[hybrid DFT (HSE06)] SrCaMg4O6 (strontium calcium magnesium oxide) [C2/m]: min. Ca–1NN distance = 2.629 Å, distance from Ca to its farthest first-shell neighbor = 2.632 Å